DFT results

| crystal | symmetry | method | cell volume V [Å³] | number of atoms in the cell |
|---|---|---|---|---|
| triclinic Li2Mo3S4 | P1 | DFT-r2SCAN | 296.6 | 18 |